DFT results

Compound; Symmetry; Case; Method; Remark; Result; measured
Co₀.₄₄Fe₀.₃₃B₀.₂₃ amorphous alloy; -; -; DFT (r2SCAN); a learned potential made the glass; "phonon entropy S_ph (T = 300 K) 2.92 k_B per atom; zero-point vibrational energy (ZPVE) 50.5 meV per atom"; -
InHg₂CuSe₄; Cm; temperature: 300; PET-MAD, anharmonic (SCPH), at 300 K, on a structure that the potential relaxed and DFT didn't; -; "MLIP-based SCPH volume V at room temperature 27.21 Å³ per atom; SCPH vibrational entropy S_vib at room temperature (MLIP) 360.8 J/(mol K)"; -
BaAg2Se2; I4/mmm; -; DFT (r2SCAN); -; "lowest optical phonon frequency at Γ (imaginary shown as negative) 47.62 cm-1; α_V/3 (300 K) 24.32 10⁻⁶/K; α_⊥c(300 K) 29.85 10⁻⁶/K; α_c at room temperature 13.25 10⁻⁶/K; Grüneisen constant γ at room temperature 2.371; heat capacity at room temperature under constant pressure 128.85 J/(mol K)"; -
CaBi2O4; C2/m; -; DFT (r2SCAN); -; "50 K vibrational entropy 26.6 J/(mol K); 100 K vibrational entropy 63.7 J/(mol K); 200 K vibrational entropy 132.3 J/(mol K); 298 K vibrational entropy 186.9 J/(mol K); 600 K vibrational entropy 298.2 J/(mol K); 1000 K vibrational entropy 385.0 J/(mol K)"; CaBi2O4 (C2/c): standard entropy = 188.5 J/(mol K) (298.15 K, low-temperature heat capacity)
Nb2Pd3Cu; P4/mmm; -; DFT (r2SCAN); -; "energy above the convex hull 69 meV per atom; cohesive energy per atom 5.11 eV atom⁻¹; D(E_F) 0.74 per eV per atom; γ_bare 10.50 mJ/(mol K²); density 10.37 g/cc"; -
Ga₃In₂Pd; P6₃/mmc; -; DFT (r2SCAN); -; "energy above the convex hull 155 meV per atom; cohesive energy per atom 3.00 eV atom⁻¹; D(E_F) 0.32 per eV per atom; γ_bare 4.62 mJ/(mol K²); density 7.95 g/cc"; -
Ca2ScWO6; P21/c; -; r2SCAN+U; -; "heat capacity at 50 K and constant volume 25 J/(mol K); heat capacity at 100 K and constant volume 81 J/(mol K); heat capacity at 200 K and constant volume 159 J/(mol K); heat capacity at 298 K and constant volume 197 J/(mol K); heat capacity at 600 K and constant volume 233 J/(mol K); heat capacity at 1000 K and constant volume 243 J/(mol K)"; -
SbTeSe; C2/m; -; DFT (PBEsol); -; "lowest optical phonon frequency at Γ (imaginary shown as negative) 44.24 cm-1; α_V/3 (300 K) 4.508 10⁻⁶/K; Grüneisen constant γ at room temperature 0.181; heat capacity at room temperature under constant pressure 73.17 J/(mol K); entropy at 298.15 K 140.07 J/(mol K)"; -